Computed values

HISS+SOC predicts that Pb3CdTe4 in Pmmm (-1% biaxial strain in the (001) plane) has a strain energy of 1.815 meV/atom and an average in-plane stress (σxx + σyy)/2 (tensile > 0) of -0.910 GPa.

r²SCAN predicts that Be2GeSiAs4 in I-4 has a V/N of 19.4 Å³ per atom.